First-principles data

Q: What does r2SCAN+rVV10 with HSE06 band edges give for Immm LiC(101) on I-42d CuInSe2(110)?
A: The ΔEv (LiC relative to CuInSe2) is -2.83 eV and the ΔEc (LiC relative to CuInSe2) is 1.07 eV.

Task: estimate the r2SCAN+rVV10 with HSE06 band edges result for Pnma GeSe(100) on P63/mmc MoTe2(0001).
Answer: ΔEv (GeSe relative to MoTe2) 0.26 eV and ΔEc (GeSe relative to MoTe2) 0.38 eV

Q: What does r2SCAN+rVV10 with HSE06 band edges give for triclinic HfZrO4(001) [baddeleyite (001)] on orthorhombic AlGaN2(100) [wurtzite (11-20)]?
A: The ΔEv (HfZrO4 relative to AlGaN2) is -1.08 eV and the ΔEc (HfZrO4 relative to AlGaN2) is -0.10 eV.

Q: What does r2SCAN+rVV10 with HSE06 band edges give for tetragonal Ga2AsP(100) [zincblende (110)] on tetragonal Zr3GeO8(101)?
A: The ΔEv (Ga2AsP relative to Zr3GeO8) is 2.68 eV and the ΔEc (Ga2AsP relative to Zr3GeO8) is -1.27 eV.

Task: estimate the r2SCAN+rVV10 with HSE06 band edges result for trigonal Si3N4(10-10) on hexagonal AlN(11-20).
Answer: ΔEv (Si3N4 relative to AlN) 0.70 eV and ΔEc (Si3N4 relative to AlN) 1.20 eV

Task: estimate the r2SCAN+rVV10 with dielectric-dependent hybrid r2SCAN band edges result for chalcopyrite CuInTe2(103) on tetragonal AgInSe2(103) (remark: not checked against measurements).
Answer: ΔEv (CuInTe2 relative to AgInSe2) 0.80 eV and ΔEc (CuInTe2 relative to AgInSe2) 0.53 eV

Task: estimate the r2SCAN+rVV10 with HSE06 band edges result for cubic ZnS(111)A on rhombohedral Sr2NBr(0001).
Answer: ΔEv (ZnS relative to Sr2NBr) -2.29 eV and ΔEc (ZnS relative to Sr2NBr) -1.76 eV

Task: estimate the r2SCAN+rVV10 with HSE06 band edges result for cubic KHgF3(100) on cubic BaSnO3(100).
Answer: ΔEv (KHgF3 relative to BaSnO3) 0.560 eV and ΔEc (KHgF3 relative to BaSnO3) 0.142 eV

Task: estimate the r2SCAN+rVV10 with HSE06 band edges result for P-3m1 BaMg2As2(10-11) on P63/mmc MoS2(0001).
Answer: ΔEv (BaMg2As2 relative to MoS2) 0.91 eV and ΔEc (BaMg2As2 relative to MoS2) 1.03 eV

Q: What does r2SCAN+rVV10 with HSE06 band edges give for P2/c ZnWO4(110) on P2/c ScNbO4(110), fit 4?
A: The ΔEv (ZnWO4 relative to ScNbO4) is -0.108 eV and the ΔEc (ZnWO4 relative to ScNbO4) is -0.897 eV.

Q: What does r2SCAN+rVV10 with HSE06 band edges give for zinc-blende ZnTe(100) on tetragonal SrS2(001)?
A: The ΔEv (ZnTe relative to SrS2) is -0.0833 eV and the ΔEc (ZnTe relative to SrS2) is -0.425 eV.

Task: estimate the r2SCAN+rVV10 with HSE06 band edges result for rhombohedral Sr2NBr(0001) on rhombohedral Al2O3(0001).
Answer: ΔEv (Sr2NBr relative to Al2O3) 0.843 eV and ΔEc (Sr2NBr relative to Al2O3) -4.47 eV